Crystal, Space group, Theory, Vibrational entropy (50 K) [J/(mol K)], Vibrational entropy (100 K) [J/(mol K)], Vibrational entropy (200 K) [J/(mol K)], Vibrational entropy (298 K) [J/(mol K)], Vibrational entropy (600 K) [J/(mol K)], Vibrational entropy (1000 K) [J/(mol K)], observed
Ba2CuGaS4, "P2_1/m, no. 11", r²SCAN, 41.6, 112.0, 218.4, 291.2, 425.6, 526.4, -
HfZrO4, "I4_1md, no. 109", r²SCAN, 9.0, 30.6, 78.0, 118.2, 207.6, 280.2, -
Sr4PtO6, "R-3c, no. 167", r²SCAN, 20, 74, 180, 266, 440, 576, -
PdZrF6, P-31c, r²SCAN, 21.6, 67.2, 150.4, 214.4, 341.6, 440.8, -
Cu2ZnSnS4, I-42m, r²SCAN, 31.2, 87.2, 184.0, 253.6, 386.4, 486.4, -
MnSO4, "Pmn2_1, no. 31", r²SCAN+U, 7.8, 30.6, 73.8, 109.2, 189.6, 259.2, "MnSO4 (Cmcm): standard entropy 26.8 cal/(mol K) (298 K, calorimetry)"
johachidolite (CaAlB3O7), -, r²SCAN, 4, 19, 68, 122, 268, 402, -
PbCl2-type EuCl2, -, r²SCAN+rVV10, 17.7, 46.5, 89.7, 117.6, 168.9, 206.7, -